DFT results

| Crystal | Symmetry | System | Method | Remark | Result |
|---|---|---|---|---|---|
| BN | P3m1 | C substitutional on N (CN) | r2SCAN+rVV10, against HSE06's band edges | - | acceptor level above the VBM 1.28 eV; depth of the deepest energy level introduced by carbon 1.28 eV |
| CuGa<sub>3</sub>As<sub>2</sub>Te<sub>2</sub> | P-4m2 | Zn substitutional on Ga (ZnGa) | a hydrogen-like model (on r2SCAN+rVV10's band mass) | a hydrogen-like estimate | acceptor level above the VBM 0.04 eV; depth of the defect's deepest level from the nearer band edge 0.04 eV |
| Si | - | substitutional B dopant (BSi) | a hydrogen-like model (on r2SCAN's band mass) | a hydrogen-like estimate | acceptor level above the VBM 0.05 eV; depth of the defect's deepest level from the nearer band edge 0.05 eV |
| rock-salt SrTe | Fm-3m | Rb substitutional on Sr (RbSr) | r2SCAN, against HSE06's band edges | - | acceptor level above the VBM 0.12 eV; depth of the defect's deepest level from the nearer band edge 0.12 eV |